Simulation summary

| Formula | Symmetry | Functional | Result |
|---|---|---|---|
| rhodium silicide Rh5Si3 | Pbam, no. 55 | r2SCAN | elastic constant (C44) 107 GPa; elastic constant (C55) 128 GPa; elastic constant (C66) 82.9 GPa |
| Ga7BN8 | Cm, no. 8 | r2SCAN | elastic constant (C46) 7.2 GPa |
| SrCa2LaPd | P4/mmm | r2SCAN | elastic constant (C11) 47.3 GPa; elastic constant (C12) 13.6 GPa; elastic constant (C13) 18.5 GPa; elastic constant (C33) 68.9 GPa; elastic constant (C44) 16.2 GPa; elastic constant (C66) 11.2 GPa |
| TiMoAl6 | P4/mmm | r2SCAN | elastic constant (C11) 239 GPa; elastic constant (C12) 113 GPa; elastic constant (C13) 54.8 GPa; elastic constant (C33) 281 GPa; elastic constant (C44) 111 GPa; elastic constant (C66) 149 GPa |